[MACE-MPA-0 (machine-learned potential)] V8Ni (space group I4/mmm, #139): volume of the unit cell (18 atoms) = 235.4 Å³
[BEEF-vdW] Pd2AgCu3 (space group Fddd, #70): volume of the unit cell (48 atoms) = 700.0 Å³, volume per atom = 14.58 Å³
[PET-OMAD-S (machine-learned potential)] AuAlS2 (space group I-42d, #122): volume of the unit cell = 327.9 Å³, number of atoms in the cell = 16
[PET-OMat-S (machine-learned potential)] KNaFeF4 (space group I4mm, #107): volume of the unit cell (Z = 2) = 218.5 Å³
[DFT (r2SCAN)] LaIrCuGa5 (space group Imm2, #44): volume of the unit cell = 286.9 Å³, number of formula units Z = 2
[GFN1-xTB (tight binding)] In2GaAlN4 (space group I-4, #82): volume of the unit cell = 234.6 Å³, number of formula units Z = 2
[PET-MAD-S 1.6 (machine-learned potential)] Ba2BiTaO6 (space group Pmm2, #25) (remark: doubtful: it relaxed to a cell whose proportions differ from the given one's by over 8%): volume of the unit cell (Z = 1) = 176.1 Å³
[DFT-PBE] NiRu2Al3 (space group P-3m1): volume of the unit cell (6 atoms) = 78.21 Å³
[DFT-PBE] Fe2CoPd (space group P4/mmm): volume of the unit cell (4 atoms) = 50.76 Å³, volume per atom = 12.69 Å³
[DFT-PBEsol] Cs3Pb2F11 (space group I4/mmm, #139): volume of the unit cell = 720.6 Å³, number of atoms in the cell = 32
[HSE06+D3] N (space group P42/mnm) (remark: doubtful: two programs disagree under rVV10): volume of the unit cell = 84.07 Å³, number of atoms in the cell = 4
[DFT-PBE] H4NiPdS2O10 (space group P-1, #2): volume of the unit cell = 200.0 Å³, number of formula units Z = 1
[DFT-PBEsol] Al8PAs6Sb (space group Pmm2, #25): volume of the unit cell = 373.2 Å³, number of formula units Z = 1, volume per atom = 23.33 Å³
[MACE-MPA-0 (machine-learned potential)] MnGeF6 (space group P-1, #2): volume of the unit cell = 116.8 Å³, number of atoms in the cell = 8, volume per atom = 14.60 Å³
[r2SCAN+D3(BJ)] Zr3SSe3Te2 (space group P3m1, #156): volume of the unit cell (9 atoms) = 241.0 Å³
[PW91] Pd (space group Fm-3m): volume of the unit cell (4 atoms) = 61.36 Å³
[r2SCAN+rVV10] Pt5IrSe12 (space group C2/m, #12): volume of the unit cell (Z = 2) = 766.4 Å³
[DFT (r2SCAN)] Hf3AlC2 MAX phase: volume of the unit cell (12 atoms) = 182.2 Å³
[r2SCAN+SOC] Na4Br3I (space group Pm-3m, #221): volume of the unit cell = 226.9 Å³, number of formula units Z = 1
[DFT (r2SCAN)] La3MoO6 (space group R-3): volume of the unit cell (hexagonal axes) = 977.4 Å³, number of atoms in the cell = 60
[PET-OMAD-S (machine-learned potential)] Hf2ZrC2N (space group I4mm, #107): volume of the unit cell = 145.2 Å³, number of formula units Z = 2
[r2SCAN+D3] thallium bismuth telluride (space group R-3m, #166): volume of the unit cell (hexagonal axes, Z = 3) = 417.4 Å³
[hybrid DFT (HSE06)] KLi3H4Se4 (space group P2, #3): volume of the unit cell = 257.2 Å³, number of formula units Z = 1
[DFT (r2SCAN)] Ba2ZnNAs (space group P21/m): volume of the unit cell (10 atoms) = 261.5 Å³
[DFT-PBEsol] TaNb (space group Pm-3m): volume of the unit cell = 35.11 Å³, number of formula units Z = 1, volume per atom = 17.56 Å³
[HSE06+D3] YSI (space group R3m, #160): volume of the unit cell (hexagonal axes) = 275.4 Å³, number of atoms in the cell = 9, volume per atom = 30.60 Å³
[DFT (LDA)] B1 lead(II) telluride: volume of the unit cell (8 atoms) = 261.4 Å³, volume per atom = 32.68 Å³
[DFT-PBEsol] TaNbCo3Ni3 (space group Amm2, #38): volume of the unit cell = 187.0 Å³, number of atoms in the cell = 16
[DFT (r2SCAN)] YTa2N4 (space group Pnma): volume of the unit cell = 328.2 Å³, number of atoms in the cell = 28
[DFT-PBEsol] In3Al2P2As3 (space group Cm, #8): volume of the unit cell = 497.8 Å³, number of formula units Z = 2
[r2SCAN+rVV10] SrCa2Sb2 (space group P-3m1, #164): volume of the unit cell (Z = 1) = 179.7 Å³, volume per atom = 35.94 Å³
[DFT-PBE] Ti3TaNb4 (space group Im-3m): volume of the unit cell (Z = 2) = 283.0 Å³, volume per atom = 17.69 Å³